First-principles data

At the DFT-HSE06 level, Zn2NiWO6 [No. 14] shows a size of the largest magnetic moment inside any nickel atomic sphere of 1.71 μB.

At the DFT-HSE06 level, AgBF4 [No. 63] (constrained to the NaBF4 lattice) shows a calculated band gap of 5.36 eV.

At the r²SCAN+rVV10 level, the (001) facet of Ba2SrTeO6 [No. 87] (remark: from the mean of two faces 0.5 eV apart; about 1.5 eV more on a face of like energy) shows a surface electron affinity E_ea calculated with a semilocal XC functional of 0.44 eV and a surface semi-local DFT ionization potential (IP) of 4.81 eV.

At the r²SCAN+rVV10 level, MgHgSn2As4 [No. 82] (300 K) shows a median MFP of heat-carrying phonons of 72 nm, a median heat-carrier speed of 1.6 km s⁻¹ and a median heat-carrier lifetime of 45 ps.

According to r²SCAN+rVV10, monolayer Bi2Te3 stacked on monolayer ZrNI has an E_bind of 13.85 meV/Å^2 and an interlayer spacing of 3.746 Å.

At the DFT-r2SCAN level, Ti3Se4 [No. 12] shows a total magnetic moment per atom of 0.00 μB per atom.

At the r²SCAN+rVV10 level, the interface between Ti(0001) and Al-ended Ti2AlN(0001) (remark: this method failed its lab check) shows a work of interfacial separation per unit area of 4.05 J m-2, a work of adhesion W_ad (at most 2γ_metal) of 4.05 J m-2 and an angle of contact of 47 degrees.

At the r²SCAN+rVV10 level, Sn4SbTe2S [No. 10] shows a volume per atom of 28.7 Å³ per atom.

According to DFT-PBEsol, PtCu15 [No. 187] has a volume per atom of 11.6 Å³ per atom.

According to DFT (LDA), a sheet of ScGeTe3 [No. 11] (2-layer slab) has an energy of cleavage of 0.26 J m-2.

At the MACE-MPA-0 (machine-learned potential) level, InYPd5AsP [No. 99] shows a volume per atom of 17.0 Å³ per atom.

At the DFT-r2SCAN level, Ti2NbTe [P4/mmm] shows an interband part of Im ε(ω) at a photon energy of 0.5 eV of 34, an interband part of Im ε(ω) at a photon energy of 0.75 eV of 41, an interband part of Im ε(ω) at a photon energy of 1 eV of 42, an interband part of Im ε(ω) at a photon energy of 1.25 eV of 41, an interband part of Im ε(ω) at a photon energy of 1.5 eV of 31 and an interband part of Im ε(ω) at a photon energy of 2 eV of 19.